Calculated properties

Within PBEsol, Pd2Pt6In (space group Imm2) is found to have a volume of the unit cell of 275.0 Å³ and a number of atoms in the cell of 18.
Ti2Mo5 (space group R-3m) was studied in PBEsol, where its volume of the unit cell (hexagonal axes) equals 320.5 Å³ and its number of formula units Z equals 3.
Within r2SCAN+rVV10, NbCrW4CN5 (space group Pm) is found to have a unit cell volume (12 atoms) of 121.4 Å³ and a volume per atom of 10.12 Å³.
Within rev-vdW-DF2, mercurous fluoride (HgF) (space group F-43m) is found to have a unit-cell volume of 176.4 Å³ and a number of atoms in the cell of 8.
Mg3Ir2RhSn3 (space group P-62m) was studied in r2SCAN, where its conventional cell volume equals 160.9 Å³ and its number of formula units Z equals 1.
Within PBEsol, CsLiZnTe2 (space group I-4m2) is found to have a conventional cell volume (Z = 2) of 300.8 Å³ and a volume per atom of 30.08 Å³.
Within r2SCAN, Sc2SCl2 (space group P-3m1) is found to have a unit cell volume (Z = 1) of 107.3 Å³.
Within PET-MAD-S 1.6+D3(BJ) (machine-learned potential), barium zirconate (BaZrO3) (space group Imma) is found to have a cell volume V (20 atoms) of 294.2 Å³.
Within r2SCAN, Ba3Ag2Zn (space group P4/mmm) is found to have a unit cell volume of 204.5 Å³ and a number of formula units Z of 1.
Within PBE, Er2CoNi6As4 (space group Pmn2_1) is found to have a conventional cell volume (26 atoms) of 376.0 Å³ and a volume per atom of 14.46 Å³.
platinum (Pt) was studied in PBEsol, where its unit cell volume equals 60.07 Å³, its number of atoms in the cell equals 4 and its volume per atom equals 15.02 Å³.
rock-salt barium sulfide (space group Fm-3m) was studied in MACE-MPA-0 (machine-learned potential), where its volume of the unit cell equals 270.0 Å³, its number of formula units Z equals 4 and its volume per atom equals 33.75 Å³.